First-principles data

## NH₅VSe₂O₇ (No. 11)
r2SCAN+U results
elastic constant C11: 37.2 GPa
elastic constant C12: 27.0 GPa
elastic constant C13: 21.2 GPa
elastic constant C22: 148 GPa
elastic constant C23: 27.5 GPa
elastic constant C33: 87.7 GPa

## MgCdSeS (P1)
PBEsol results
Voigt–Reuss–Hill shear modulus: 15.51 GPa
Young's modulus (Voigt–Reuss–Hill average): 42.29 GPa
ω_max(Γ) of the simulation cell: 351.3 1/cm
mixing energy relative to MgCdS₂ and MgCdSe₂ in the P1 structure: -3.453 meV/atom
Voigt-Reuss-Hill Poisson ratio ν_VRH: 0.363
polycrystalline P-wave velocity: 4.150 km/s

## Ca2MgAu2 (C2/m)
r²SCAN results
intensity reflection coefficient at 450 nm: 67 %
intensity reflection coefficient at 550 nm: 74 %
intensity reflection coefficient at 633 nm: 75 %
intensity reflection coefficient at 650 nm: 75 %

## WIr₃, (100)-oriented film, ~9 Å slab cut parallel to the {0001} planes of the hexagonal parent structure
HSE06 results
calculated band gap E_g: 0.00 eV